Computed values

r2SCAN gives HfTiAl [No. 194] a colour parameter L* of 77, an a* value of 0.00, a CIE 1976 b* coordinate of 1 and a C*ab of 1.